| Crystal | Symmetry | System | Functional | Remark | Result |
|---|---|---|---|---|---|
| As$_4$GaSr$_4$ | P4$_2$/nmc, No. 137 | - | r²SCAN+rVV10 | - | ε″ (interband, 0.5 eV) 20; ε″ (interband, 0.75 eV) 6.7; ε″ (interband, 1 eV) 4.6; ε″ (interband, 1.25 eV) 1.5; ε″ (interband, 1.5 eV) 1.6; ε″ (interband, 2 eV) 2.7 |
| As$_2$CoSc | P4/nmm, No. 129 | - | r²SCAN + spin-orbit coupling | - | magnetic polarization J (spin only) 0.11 T |
| antiperovskite Ba$_3$OSn | - | - | HSE06 hybrid DFT | - | calculated SOC-corrected band gap 0.00 eV |
| GeTe$_6$Ti | C2/m, No. 12 | - | r²SCAN+rVV10 | - | electron effective mass m* 0.29 mₑ |
| Cu$_6$In$_2$N | Fm$\bar{3}$m, No. 225 | - | HSE06 hybrid DFT | - | average volume per atom 13.6 A^3/atom |
| Ce$_2$Na$_3$S$_6$Y | C2/m, No. 12 | - | r2SCAN meta-GGA | - | effective hole mass parallel to a 31 mₑ; b-axis hole effective mass 31 mₑ |
| Mg5Ga4Ge | P4/mmm | - | r2SCAN meta-GGA | - | elastic shear modulus 24.2 GPa; E 63.2 GPa; lateral contraction ratio ν 0.31; mass per unit volume 4.24 g/cm³; inverse volume compressibility 54.6 GPa; Ranganathan–Ostoja-Starzewski anisotropy index 0.11 |
| AgCs$_2$F$_6$Tl | Fm$\bar{3}$m, No. 225 | - | GAM | - | heat of formation -2.24 eV/atom |
| CsHO | Cmc2$_1$, No. 36 | under biaxial strain of +1.5% in the (001) plane | G0W0+BSE | - | E$_b$^exc of the direct-exciton ground state 0.690 eV; BSE refractive index at 589 nm 1.768 |
| Y2GeAt2 | R-3m | - | r²SCAN+rVV10 | - | calculated single-layer band gap 0.42 eV; calculated minimum direct band gap of the monolayer 0.85 eV; calculated monolayer band gap with spin-orbit coupling 0.06 eV |
| Ge$_2$La$_3$Pd$_7$ | I4/mmm, No. 139 | - | r2SCAN meta-GGA | - | average atomic basin volume of lanthanum from Bader analysis 20.6 Å3; average atomic basin volume of palladium from Bader analysis 21.0 Å3; average atomic basin volume of germanium from Bader analysis 16.8 Å3 |
| Ga3AlN4 | Cm | (010) surface, 7.9 Å film | DFT (PBEsol) | - | surface ionization potential (IP) 5.82 eV |
| aluminium telluride | I4$_1$md, No. 109 | - | DFT (PBEsol) | - | harmonic mean of the directional hole effective masses 0.372 mₑ; optical transition energy (median) 4.432 eV |
| GeO$_2$ (110) (P4$_2$/mnm) grown on MgH$_2$ (110) (P4$_2$/mnm), fit 2 | - | - | r²SCAN+rVV10 with HSE06 band edges | - | valence band offset of GeO$_2$ with respect to MgH$_2$ -0.157 eV; conduction band offset of GeO$_2$ with respect to MgH$_2$ -1.29 eV |
| Rh(111) on Hf-ended SrHfO3(101) (orthorhombic perovskite structure) | - | - | r²SCAN+rVV10 with HSE06 band edges | - | n-SBH 3.03 eV |
| Sb$_3$ScSe$_4$Te$_2$ | Cm, No. 8 | - | r²SCAN+D3(BJ) | - | harmonic mean of the directional hole effective masses 0.517 mₑ |
| Ir$_2$NbSb$_2$Sc | Pmn2$_1$, No. 31 | - | HSE06 + spin-orbit coupling | - | relaxation-time-normalized electrical conductivity of the undoped crystal parallel to the a axis at 600 K 0.00083 ×10¹⁸ per Ω m s; relaxation-time-normalized electrical conductivity of the undoped crystal parallel to the a axis at 900 K 0.032 ×10¹⁸ per Ω m s; σ$_{bb}$/τ at zero doping and T = 600 K 0.00015 ×10¹⁸ per Ω m s; σ$_{bb}$/τ at zero doping and T = 900 K 0.0052 ×10¹⁸ per Ω m s; σ$_{cc}$/τ at zero doping and T = 600 K 0.00066 ×10¹⁸ per Ω m s; σ$_{cc}$/τ at zero doping and T = 900 K 0.025 ×10¹⁸ per Ω m s |
| CuO$_7$PbTe$_2$ | Pbcm, No. 57 | - | r²SCAN+U | - | largest sphere-integrated spin magnetic moment 0.71 μB; energy of the most stable non-altermagnetic spin configuration with respect to the most stable altermagnetic one -13 meV per magnetic atom |
| BaPd2Si | Cmcm | - | r2SCAN meta-GGA | - | average atomic basin volume of barium from Bader analysis 27.9 Å3; average atomic basin volume of palladium from Bader analysis 23.2 Å3; average atomic basin volume of silicon from Bader analysis 16.1 Å3 |
| pyrostilpnite (silver thioantimonite) | - | - | r2SCAN meta-GGA | - | highest longitudinal-optic (LO) polar mode frequency 346 cm⁻¹ |
| CoO$_8$P$_2$Ti | P$\bar{1}$, No. 2 | - | r²SCAN+U | - | 1D u$_{rms}$(Co) at 0 K 0.045 Å; 1D u$_{rms}$(Ti) at 0 K 0.038 Å; 1D u$_{rms}$(P) at 0 K 0.040 Å; 1D u$_{rms}$(O) at 0 K 0.056 Å |
| zinc(II) oxide | - | complex of a Na-for-Zn substitution and a S-for-O substitution | r2SCAN meta-GGA | a level of Na_Zn may be missing | association energy (Na$_{Zn}^{1-}$ + S$_{O}^{0}$ ⇌ (Na$_{Zn}$-S$_{O}$)$^{1-}$, positive = bound) -0.15 eV |
| K$_2$UO$_4$ (001) (I4/mmm) covered by Au (100) (Fm$\bar{3}$m) | - | - | r²SCAN+rVV10 with HSE06 band edges | this method failed a lab check: a barrier's change between two metals on one substrate | n-SBH 2.43 eV; p-SBH 0.857 eV |
| Cs2HfF6 | P-3m1 | Cl on F's site | r²SCAN with HSE06 band edges | further charges may be stable | transition level ε(2+/1+) measured from the VBM 1.72 eV; transition level ε(2+/1+) measured down from the CBM 7.86 eV; transition level ε(1+/0) measured from the VBM 1.89 eV; transition level ε(1+/0) measured down from the CBM 7.69 eV |